DFT-HSE06 gives Na2BeTe2 in Ibam, no. 72 a calculated VBM–CBM gap of 3.0 eV.
SevenNet-0 (machine-learned potential) predicts that ZrScRu6C2 in P4/mmm, no. 123 ((2,2) superlattice) has a formation energy from the elements of -0.3 eV per atom.
the RPA on the volume (on PBEsol's orbitals) predicts that Cs5I4Br in P4/mmm has a volume in the random-phase approximation of 45.00 Å3/atom.
PET-MAD-S 1.6+D3(BJ) (machine-learned potential) predicts that LiAsCl6 in R-3, no. 148 has a volume per atom of 22 Å3/atom.
DFT-r2SCAN predicts that FeCo7 in R-3m, no. 166 has a theoretical density of 8.97 g/cm^3, an E_hull (compound itself excluded from the hull) of 74 meV per atom, a cohesive energy of 4.70 eV per atom and a DOS at E_F of 0.70 per eV per atom.
DFT-r2SCAN gives RuSF3 in Cc a largest altermagnetic splitting between spin-up and spin-down bands of 0.27 eV, a mean altermagnetic band splitting of 0.056 eV and an E(lowest non-altermagnetic order) − E(lowest altermagnetic order) of 1.2 meV per magnetic atom.
DFT-r2SCAN gives Li2MoAgB4 in P-6m2, no. 187 a volume per atom of 11 Å3/atom.
DFT-HSE06 predicts that ZnO in F-43m (+2.25% biaxial strain in the (001) plane, other dimensions held) has a calculated VBM–CBM gap of 2.3 eV. In experiments on unstrained ZnO (zinc blende, F-43m), the band gap is 3.27 eV.
the Hubbard-I limit (on PBEsol, with multiplets scaled as the lanthanides' are) gives USbS in I4/mmm a valence of the f ion in the Hubbard-I limit of 3 and a VB → f electron transfer energy in the Hubbard-I limit of 4.7 eV.
DFT-r2SCAN gives BaCuScSe3 in Cmcm, no. 63 a theoretical density of 5.53 g/cm^3, an E_hull (compound itself excluded from the hull) of -56 meV per atom and a cohesive energy of 4.66 eV per atom.
rev-vdW-DF2 predicts that an isolated sheet of BN in P-6m2, no. 187 (2 layers thick) has an energy of cleavage of 0.4 J/m^2.
DFT (LDA) predicts that ordered RhSi0.5Ge0.5 in Pmc2_1, no. 26 (remark: doubtful: it includes the strain energy of another functional's geometry) has a formation energy from the elements of -0.7 eV per atom.
r2SCAN+rVV10 predicts that Cs2Sn2IBr5 in P4/mbm has a formation energy from the elements of -1.3 eV per atom.
r2SCAN+rVV10 gives LuNbO4 in I4_1/amd, no. 141 a calculated smallest direct gap of 4.522 eV.
r2SCAN+rVV10 gives the (100) surface of Cs2Cu(SH)S in C2/m an E_surf of 0.1 J/m^2.
DFT-r2SCAN predicts that ZrPdSb in P4/nmm has a theoretical density of 8.81 g/cm^3, an E_hull (compound itself excluded from the hull) of 63 meV per atom, a cohesive energy of 4.88 eV per atom and a DOS at E_F of 0.47 per eV per atom.
DFT-r2SCAN predicts that PaAl4 in Imma, no. 74 has a theoretical density of 5.96 g/cm^3, an E_hull (compound itself excluded from the hull) of -1 meV per atom, a cohesive energy of 4.37 eV per atom and a DOS at E_F of 0.93 per eV per atom.
WC predicts that MoRu2Al in Fm-3m has a Fermi-surface average of v_F of 2.312 10⁵ m/s.
HSE06 with charge correction, with the valence edge from PBE+U shifted to HSE06 predicts that a 10 nm film of Al9Ga11In16N36 doped with barium has an energy level above the valence-band maximum (VBM) of 1.177 eV.
DFT-r2SCAN predicts that ordered MnTe0.5Se0.5 in R3m, no. 160 has a theoretical density of 4.70 g/cm^3 and a cohesive energy of 3.56 eV per atom.
DFT-r2SCAN predicts that ScSi in I41/amd has a calculated VBM–CBM gap of 0.0 eV. In experiments on ScSi (Cmcm), the band gap is 0 eV (metallic, no gap).
DFT-PBE gives Bi2WBr2 in I4/mmm, no. 139 a theoretical density of 6.49 g/cm^3, an E_hull (compound itself excluded from the hull) of 413 meV per atom, a cohesive energy of 3.24 eV per atom and a DOS at E_F of 0.37 per eV per atom.
DFT-r2SCAN gives MgIn2Si2O8 in P2_1/c, no. 14 an E_hull (compound itself excluded from the hull) of 31 meV per atom.
DFT-PBEsol gives SiGe3O8 in Immm a calculated VBM–CBM gap of 2.3 eV.